First-principles data

DFT (r2SCAN) predicts that ZnCs₂GeS₄ (C2) has a cell volume V of 503.2 Å³ and a number of formula units Z of 2.
r2SCAN+rVV10 predicts that TbH₂I (R-3m) has a cell volume V (hexagonal axes, 24 atoms) of 426.5 Å³ and a volume per atom of 17.77 Å³.
DFT (r2SCAN) predicts that AlPd₂Y (P6₃/mmc) has a cell volume V of 149.7 Å³ and a number of atoms in the cell of 8.
r2SCAN+D4 predicts that skutterudite Fe₄CeP₁₂ has a cell volume V of 462.7 Å³ and a number of atoms in the cell of 34.
r2SCAN+D3(BJ) gives As₂O₃ (arsenic trioxide) (P2₁/m) a cell volume V of 314.2 Å³ and a number of formula units Z of 4.
optB86b-vdW predicts that ThCr2Si2-type Pd₂BaAs₂ has a cell volume V (10 atoms) of 211.8 Å³.
DFT (r2SCAN) gives RhCrF₆ (P-31c) a cell volume V (16 atoms) of 181.5 Å³ and a volume per atom of 11.34 Å³.
r2SCAN+rVV10 predicts that AgAlTeSe (Cc) has a cell volume V (Z = 4) of 434.2 Å³.
DFT (r2SCAN) predicts that Ta₄₄MgB₉₀ (C2/m) has a cell volume V (270 atoms) of 2460 Å³ and a volume per atom of 9.110 Å³.
DFT (LDA) predicts that SnCu₃Ni₃Li (Amm2) has a cell volume V of 188.4 Å³ and a number of atoms in the cell of 16.
SevenNet-0 (machine-learned potential) gives Sn₂GeSi₅ (P-42m) a cell volume V of 190.4 Å³ and a number of atoms in the cell of 8.
BEEF-vdW gives LuCuGe (P63/mmc) a cell volume V of 111.0 Å³, a number of formula units Z of 2 and a volume per atom of 18.51 Å³.
hybrid DFT (HSE06) gives Cu₄IrTi (F-43m) a cell volume V (Z = 4) of 302.5 Å³.
r2SCAN+rVV10 gives Nb₃CoS₆ (P6₃22) a cell volume V of 343.6 Å³, a number of formula units Z of 2 and a volume per atom of 17.18 Å³.
PET-OMat-S (machine-learned potential) gives AgTaO3 (R-3) a cell volume V (hexagonal axes, 30 atoms) of 422.8 Å³.
DFT-PBEsol gives Al₅Ni₂Zr (I4/mmm) a cell volume V of 230.1 Å³ and a number of atoms in the cell of 16.